First-principles data

compound & space group & case & method & remark & result \\
\hline
BaSc2Si3O10 & P21/m & N on O's site, site 4f at 0.46 0.14 0.17 & HSE06 & further charges may be stable & acceptor ionization energy (-/0) 2.47 eV; transition level ε(-/0) measured down from the CBM 4.37 eV \\
bct In(001)/tetragonal MgF$_{2}$(100) interface & - & - & r²SCAN+rVV10 with HSE06 band edges & this method failed a lab check: a barrier's change between two metals on one substrate & n-type SBH 1.96 eV; p-type SBH 7.68 eV \\
Ca2MnSe3 & Pnma & - & r2SCAN & - & conduction-band density-of-states effective mass 0.78 m0; N$_{c}$ at 300 K 1.7e+19 cm⁻³; gap to the next-higher conduction band in the same spin channel 0.01 eV; hole effective mass m$_{p}$* 2.3 m0; m$_{h}$* (DOS) 1.9 m0; effective valence band density of states (300 K) 6.8e+19 cm⁻³ \\
Mg$_{5}$Sb$_{3}$ & Cm & - & r²SCAN+rVV10 & - & atomic volume 28 Å3/atom \\
Ni$_{4}$GeSi$_{3}$ & Pm & - & r2SCAN & - & incompressibility 172 GPa \\
KNaCd2Bi2 & P-3m1 & - & r2SCAN & - & atomic volume 32 Å3/atom \\
Pd3CuIn2 & P4/mmm & - & r2SCAN & - & incompressibility 145 GPa \\
Y$_{2}$CrO$_{6}$ & I$\bar{4}$2m & - & r2SCAN & - & d$_{NN}$(Cr–O) 1.64 Å; d$_{NN}$(Y–O) 2.27 Å \\
L12 Fe$_{3}$Ga & - & mercury at the gallium position, Hg doping level: 25% & HLE17 & - & electronic DOS in a window of about ±0.4 eV centered on the Fermi energy 0.665 states/eV per atom; spin polarisation near the Fermi level -57.11 %; total magnetization of the cell 30.54 μ_B; maximum atom-resolved spin moment 2.643 μ_B \\
Ti$_{2}$Rh$_{6}$B & Fm$\bar{3}$m & zirconium at the titanium position, substituted fraction x = 1/8 & SevenNet-0 (machine-learned potential) & - & substitutional energy -0.6 eV \\
Mg$_{3}$HfFe$_{8}$ & R3m & - & r2SCAN & - & Fermi-level DOS projected onto Hf 5d orbitals (per eV per Hf atom) 0.68; Fermi-level DOS projected onto Fe 3d orbitals (per eV per Fe atom) 0.75 \\
La2Pd4GeAs3 & P-4m2 & - & r2SCAN & - & interband imaginary permittivity ε″ at 0.5 eV 54; interband imaginary permittivity ε″ at 0.75 eV 40; interband imaginary permittivity ε″ at 1 eV 30; interband imaginary permittivity ε″ at 1.25 eV 18; interband imaginary permittivity ε″ at 1.5 eV 14; interband imaginary permittivity ε″ at 2 eV 14 \\
AgPb2PuO6 & R3 & - & r²SCAN shifted to the HSE06 gap & - & refractive index in the long-wavelength limit 2.64; clamped-ion dielectric permittivity ε(∞) 6.99; RI at 589 nm 3.02; zero-frequency electronic birefringence Δn(0) 0.078; optical birefringence at 589 nm 0.088; direct optical absorption onset E$_{onset}$ at 1 μm⁻¹ 2.34 eV \\
HfZr2Pd9 & P4/mmm & - & r2SCAN & - & Hf 5d PDOS per atom integrated over occupied states 2.7; hafnium 5d band centre (filled states only, Fermi level at zero) -4.34 eV; Zr 4d PDOS per atom integrated over occupied states 2.8; zirconium 4d band centre (filled states only, Fermi level at zero) -4.20 eV; Pd 4d PDOS per atom integrated over occupied states 9.2; palladium 4d band centre (filled states only, Fermi level at zero) -4.33 eV \\
LaMg$_{2}$InGa & I4mm & - & r2SCAN & metallic, and in good metals electrons carry most of the heat & ratio of bulk modulus to shear modulus 1.37; P-wave velocity V$_{P}$ 4.66 km s⁻¹; speed of sound (transverse waves) 2.84 km s⁻¹; Debye sound velocity v$_{D}$ 3.13 km s⁻¹; Debye temperature 320 K; minimum lattice thermal conductivity 0.68 W/(m·K) \\
C$_{7}$H$_{8}$BNO$_{2}$ & P2$_{1}$2$_{1}$2$_{1}$ & - & r²SCAN+rVV10 & - & main component V$_{zz}$ of the EFG tensor at B -1.19 ×10²¹ V/m²; asymmetry parameter η of the B EFG tensor 0.72; B quadrupolar coupling magnitude 1.17 MHz; highest NQR transition frequency for B 0.634 MHz; main component V$_{zz}$ of the EFG tensor at N -4.41 ×10²¹ V/m²; asymmetry parameter η of the N EFG tensor 0.03 \\
PbAl$_{2}$O$_{4}$ & Ama2 & (120) surface plane, top layer half a layer of O, then O and Al, from the bulk band edges & r2SCAN & - & CBM depth below vacuum 2.5 eV \\
Zn3BeS4 & I-42m & at 300 K & r2SCAN & - & lattice component of thermal conductivity (κ$_{l}$) 19 W/(m·K); κ$_{lat}$ without phonon-isotope scattering 20 W/(m·K); κ$_{ph}$ with boundary scattering for 100 nm grains 6.3 W/(m·K); lattice heat diffusivity 9.7 mm²/s; constant-volume volumetric heat capacity ρc_v 1.97 MJ/(m³ K); specific-heat-weighted anharmonic phonon linewidth in percent of frequency 0.74 \\
C$_{6}$H$_{11}$NO$_{5}$ & P1 & at 4 GPa & HSE06+D3 & - & a-axis length 5.226 Å; cell length b 5.580 Å; lattice parameter c 6.153 Å; mass density 1.823 g/cm³; mean nearest-neighbour distance 1.077 Å; minimum first-shell distance around N 1.036 Å \\
protoenstatite (MgSiO$_{3}$) & - & free holes & HSE06 + SOC & - & S (300 K, doping 1e+18 cm⁻³) 692 uV/K; S (300 K, doping 1e+19 cm⁻³) 493 uV/K; S (300 K, doping 1e+20 cm⁻³) 298 uV/K; S (300 K, doping 1e+21 cm⁻³) 118 uV/K \\
Au$_{2}$O$_{3}$ & Fdd2 & carbon at the oxygen position, Wyckoff site 16b, x = 0.02, y = 0.33, z = 0.13 & r²SCAN with HSE06 band edges & further charges may be stable & no-phonon line energy for hole trapping by the defect in charge state -1 2.07 eV; lattice reorganization energy λ (h⁺ capture, initial q = -1) 0.21 eV; mean phonon energy E$_{ph}$ for capture of a hole by the -1 charge state 59 meV; S (Huang–Rhys, lower bound) for h⁺ capture at q = -1 3.6; classical barrier ΔE$_{b}$ for non-radiative hole capture in the -1 charge state 4.07 eV; emission peak energy for radiative hole capture in charge state -1 1.86 eV \\
HfNb2WP4 & Pmm2 & - & r2SCAN & - & ΔE$_{f}$ -1.0 eV/atom \\
Ba$_{5}$Sb$_{2}$O$_{2}$ & P4/mmm & electron carriers & HSE06 + SOC & - & peak τ-scaled power factor σS²/τ at 300 K 2.4 ×10¹⁰ W/(m K² s); peak τ-scaled power factor σS²/τ at 600 K 6.6 ×10¹⁰ W/(m K² s); peak τ-scaled power factor σS²/τ at 900 K 12 ×10¹⁰ W/(m K² s) \\
Zr$_{2}$TiMoC$_{4}$ & C2/m & neutral zirconium-on-titanium antisite defect, 32-atom supercell & r²SCAN+SOC & - & electronic DOS in a window of about ±0.4 eV centered on the Fermi energy 0.321 states/eV per atom \\
MgLu$_{2}$O$_{4}$ & Cmce & - & r2SCAN & - & ΔE$_{f}$ -3.5 eV/atom \\
Y5Co2B6 & R-3m & - & r2SCAN & - & interband imaginary permittivity ε″ at 0.5 eV 17; interband imaginary permittivity ε″ at 0.75 eV 13; interband imaginary permittivity ε″ at 1 eV 15; interband imaginary permittivity ε″ at 1.25 eV 23; interband imaginary permittivity ε″ at 1.5 eV 19; interband imaginary permittivity ε″ at 2 eV 18 \\
SrCu$_{2}$BS$_{4}$ & I$\bar{4}$2m & - & r2SCAN & - & magnetic moment at the Cu site 0.10 μ_B \\
Cd$_{2}$MnSe$_{3}$ & Cc & - & r²SCAN+rVV10 shifted to the HSE06 gap & - & computed onset–gap separation (E$_{onset}$ − E$_{gap}$) 0.05 eV; direct optical absorption onset E$_{onset}$ at 10 μm⁻¹ 3.35 eV; 589 nm absorption coefficient due to k-conserving transitions 1.3 per μm; ideal solar cell efficiency η (thickness L = 0.5 μm, direct absorption) 20.3 % \\
Ni(001)/TaN-terminated ε-TaN-type TaN(11$\bar{2}$1) stack & - & - & r²SCAN+rVV10 & - & separation work 3.57 J m-2; work of adhesion (capped at twice the metal surface energy) 3.57 J m-2; angle of contact 77.1 °; equilibrium interfacial distance d$_{0}$ 1.82 Å \\
KNaCoO3 & C2/c & - & r²SCAN+U & - & hole effective mass at 14° from the c* axis 2.2 m0; m$_{h}$ at 14° to [100] 8.7 m0; m*$_{h}$,b 36 m0 \\
CoTeI & Pmmn & at 1 GPa & rVV10 & without LO-TO splitting & maximum zone-center phonon frequency (no LO-TO splitting) 235 cm⁻¹ \\
YTi$_{2}$Pt$_{2}$In$_{3}$ & Amm2 & - & r2SCAN & - & interband imaginary permittivity ε″ at 3 eV 17; interband imaginary permittivity ε″ at 5 eV 8.6 \\